Crystal & Space group & System & Method & Remark & Result \\
\hline
Ra3Fe2CmO9 & P-3m1 & - & r²SCAN+U & - & hole mass (in the ab plane) 2.2 m_e; hole mass (along c) 11 m_e \\
K4SiSe4 & P42/nmc & - & r²SCAN+rVV10 shifted to the HSE06 gap & - & refractive index at 589 nm (across c) 2.05; refractive index at 589 nm (along c) 2.03 \\
Nb4Co3Ir & I4/mmm & -4.5% uniaxial strain along [110] & r2SCAN & - & mean transverse strain 2.097 % \\
Tl4Sn5Sb8Se24 & C2/m & - & r²SCAN+rVV10 & - & permittivity at 633 nm (ε1) 19; permittivity at 633 nm (ε2) 8.0 \\
Ba-Zr-Zn compound BaZrZn4 & P6/mmm & - & r2SCAN & - & quadrupole coupling size (Zr) 4.02 MHz; highest NQR line (Zr) 1.21 MHz; field gradient Vzz (Zn) 6.06 ×10²¹ V/m²; field gradient's asymmetry (Zn) 0.00; quadrupole coupling size (Zn) 17.9 MHz; highest NQR line (Zn) 5.36 MHz \\
Sc-Zn-In compound ScZnIn & P63/mmc & - & r2SCAN & - & field gradient Vzz (Zn) 3.38 ×10²¹ V/m²; field gradient's asymmetry (Zn) 0.03; quadrupole coupling size (Zn) 9.97 MHz; highest NQR line (Zn) 2.99 MHz; field gradient Vzz (In) 12.4 ×10²¹ V/m²; field gradient's asymmetry (In) 0.01 \\
cesium cerium fluoride (Cs3CeF6) & Fm-3m & - & r²SCAN+U & - & other spins edge below the valence band top 4.55 eV; other spins edge above the conduction band bottom 0.02 eV \\
ZnSnAsP & I212121 & at 600 kelvin & r2SCAN & - & frequency below which heat is carried (50%) 35 cm-1; frequency below which heat is carried (90%) 84 cm-1 \\
Ga3AsTe3 & Pmn21 & - & r²SCAN+rVV10 & - & calculated least direct gap slope with log volume -3.54 eV; hydrostatic bulk modulus 40.4 GPa \\
potassium silver iron chloride (KAgFe2Cl8) & P-3m1 & - & r²SCAN+U+rVV10 shifted to the HSE06 gap & - & onset of direct absorption at 1 per μm 3.18 eV; calculated onset above band gap 0.10 eV; onset of direct absorption at 10 per μm 3.35 eV; direct absorption at 589 nm 0.00 per μm; efficiency of an ideal solar cell 0.5 μm thick by direct absorption 2.9 % \\
Ag2ZnSiSTe3 & Cm & - & rMS-RPBEl & - & mean electron effective mass 0.10 electron masses \\
NH4K5Zn4Sn5S17 & I-4m2 & - & r²SCAN+rVV10 & - & field gradient Vzz (Zn) 1.82 ×10²¹ V/m²; field gradient's asymmetry (Zn) 0.22; quadrupole coupling size (Zn) 5.37 MHz; highest NQR line (Zn) 1.60 MHz; field gradient Vzz (N) 0.068 ×10²¹ V/m²; field gradient's asymmetry (N) 0.00 \\
cobalt gold selenide (Co2Au2Se5) & Pm & - & r²SCAN+rVV10 & - & volume 18.9 Å³ per atom \\
rubidium sodium zinc fluoride (Rb2NaZnF6) & Fm-3m & - & r2SCAN & - & mean Bader charge (Rb) 0.91 e; mean Bader charge (Na) 0.90 e; mean Bader charge (Zn) 1.70 e; mean Bader charge (F) -0.74 e \\
potassium calcium chloride (K6CaCl8) & Fm-3m & - & r²SCAN+rVV10 shifted to the HSE06 gap & - & refractive index at long wavelengths 1.53; electronic permittivity 2.36; refractive index at 589 nm 1.55; Abbe number 50; onset of direct absorption at 1 per μm 6.70 eV; calculated onset above band gap 0.01 eV \\
Mg-Y-Pt-Cu compound Mg3Y3PtCu2 & P-62m & - & HSE06 & - & calculated band gap 0.00 eV \\
radium indium molybdenum oxide (Ra3In2MoO9) & P-3m1 & - & r2SCAN & - & mean electron effective mass 2.60 electron masses \\
tin oxide (Sn3O4) & P42/mbc & at 300 kelvin & r2SCAN & - & median speed (heat carriers along the worst direction) 1.8 km/s; median lifetime (heat carriers along the worst direction) 33 ps \\
AuTl & Pnma & - & r2SCAN & - & formation energy -0.05 eV per atom \\
francium mercury fluoride (Fr3Hg2F7) & I4/mmm & - & HSE06 & - & calculated band gap 3.00 eV \\
Sn4SeS3 & Pm & - & r²SCAN+rVV10 & - & shear modulus 21 GPa; Young's modulus 52 GPa \\
MoTeSe & R3m & - & r²SCAN and r²SCAN+rVV10 & signs depend on the cell's orientation & ions' part of the Pockels coefficient (r33) 0.82 pm/V; ions' part of the Pockels coefficient (r51) 0.14 pm/V; ions' part of the Pockels coefficient (r13) 0.15 pm/V; ions' part of the Pockels coefficient (r22) 0.09 pm/V \\
magnesium gallium sulfide (MgGa2S4) & I-4 & - & r2SCAN & signs depend on the cell's orientation & Pockels coefficient (r41) 2.12 pm/V; Pockels coefficient (r63) 1.97 pm/V; Pockels coefficient (r13) 0.32 pm/V; Pockels coefficient (r51) 0.11 pm/V \\
V6O7F5 & P1 & - & r²SCAN+U & - & bulk modulus 171 GPa \\